Calculated properties

At the LDA level, Ge impurity in strained Si(001) under I (ε = −1%, Δμ_I = −0.2 eV) shows a surface energy γ of 0.361 J m-2, a mean surface stress ⟨f⟩ of -0.0560 N/m, a distance to the nearest phase boundary of 0.94 eV and a segregation energy (E$_{segr}$) of -0.0302 eV.